Compound, Space group, Case, Theory, Remark, Result, measured
Ba3Ge6O12N2, P-3, electrons, r2SCAN + spin-orbit coupling, -, thermoelectric power (TEP) at 600 K with doping of 1e+18 per cubic centimetre -471 μV K⁻¹; thermoelectric power (TEP) at 600 K with doping of 1e+19 per cubic centimetre -276 μV K⁻¹; thermoelectric power (TEP) at 600 K with doping of 1e+20 per cubic centimetre -108 μV K⁻¹, -
amorphous Al46Si45Ta9 oxide, -, -, DFT-HSE06, a learned potential made the glass, calculated electronic band gap taking tail states into account 5.297 eV, -
Kr, Fm-3m, -, rVV10, -, calculated Eg (direct) 6.773 eV, "Kr (solid, Fm-3m): band gap = 11.6 eV (single crystal)"
Ba₂Cu, No. 139, on the lattice of Ba2Ag, HISS, -, DOS within ~0.2 eV of EF 0.971 states/eV per atom; mean Fermi speed 4.069 10⁵ m/s, -